Compound; Symmetry; lab value; Method; Remark; Result
Cd₄Sb₃As; P2₁; -; r2SCAN+rVV10; -; energy of formation -0.1 eV per atom
In7NP6; I-4m2; -; PET-MAD-S 1.6+D3(BJ) (machine-learned potential); -; energy of formation -0.3 eV per atom
rock-salt NbC; Fm3̄m; formation enthalpy = -138 kJ/mol, or -0.715 eV/atom (298 K); r2SCAN+D4; -; energy of formation -0.7 eV per atom
fcc Au (111)/tetragonal MgF₂ (100); -; -; r2SCAN+rVV10; this method failed a lab check: work of separation; work of separation 0.319 J/m²